Simulation summary

| crystal | space group | system | theory | result | expt. |
|---|---|---|---|---|---|
| I3PS | P2_1/m | - | optB86b-vdW | volumetric mass density 3.76 g/cc; E_hull (compound itself excluded from the hull) 58 meV atom⁻¹ | - |
| ScZr2O5Br | Pmn21 | - | r²SCAN, of the electrons alone, at long wavelengths | refractive index anisotropy (Δn) 0.136; refractive index 2.109 | - |
| calcium platinum phosphide (CaPtP) | P6_3/mmc | - | r2SCAN | net magnetization 0.00 μB/atom | - |
| TiNb2 | P-3m1 | - | PBEsol | volumetric mass density 7.544 g/cc; average nearest-neighbor distance 2.777 angstrom; a-axis lattice constant 4.585 angstrom; unit-cell parameter c 2.826 angstrom; mean Nb-site bond distance (CN = 8) 2.804 angstrom | - |
| orthorhombic AlFeO3 | - | - | r²SCAN+U | net magnetization 0.00 μB/atom | saturation moment per atom = 0.08 μB (orthorhombic, powder, approximate, spontaneous magnetization per Fe) |
| beta-O8P2Pb3 | R-3m | - | r²SCAN+rVV10 | Wulff shape elongation 1; degree of flatness of the equilibrium particle shape 1.37; ⟨γ⟩_Wulff 0.52 J m⁻²; formation energy E_f of 5 nm NPs -2.044 eV per atom | - |
| cesium iridium gold arsenide (CsIrAuAs) | P4/nmm | - | r2SCAN | volumetric mass density 9.28 g/cc; E_hull (compound itself excluded from the hull) 51 meV atom⁻¹; cohesive energy per atom 3.96 eV per atom; density of states at the Fermi level 0.25 per eV per atom | - |
| K2BiTaO6 | R-3m | gap: HSE06, wavelength: 589, thickness: 500 | r²SCAN with independent particles and HSE06's gap, where absorption reaches 1 per μm | photon energy at which the absorption coefficient reaches 1 μm⁻¹ 1.72 eV | - |
| nickel cadmium indium sulfide (Ni3CdInS2) | R-3m | - | r2SCAN | formation energy from the elements -0.45 eV per atom | - |
| zirconium copper arsenide (ZrCuAs2) | P4/nmm | - | r2SCAN | volume 16.9 Å³/atom | - |
| intermetallic Li2CuPb | F-43m | - | r2SCAN | frequency of the lowest Γ-point optical mode (negative values denote imaginary frequencies) 120.7 1/cm | - |
| IO3Rb | R3m | - | MACE-MPA-0 (machine-learned potential) | elastic stiffness constant C44 11.32 GPa; isotropic Poisson ratio (VRH) 0.225; longitudinal wave velocity of the polycrystalline aggregate 2.836 km/s; transverse sound velocity vt of the polycrystalline aggregate 1.690 km/s; Debye temperature from elastic constants 205.0 K | - |
| HSeZr | R-3m | - | r2SCAN | volumetric mass density 5.42 g/cc; E_hull (compound itself excluded from the hull) 23 meV atom⁻¹; cohesive energy per atom 4.64 eV per atom; density of states at the Fermi level 0.16 per eV per atom | - |
| RbPbBi | Imm2 | - | HSE06 | calculated band-gap energy 0.00 eV | - |
| calcium yttrium aluminum oxide (CaYAlO4) | Cmc2_1 | - | r2SCAN | volumetric mass density 4.64 g/cc; cohesive energy per atom 6.52 eV per atom | - |
| As2FeGe | I-42d | - | r2SCAN | volumetric mass density 5.21 g/cc | - |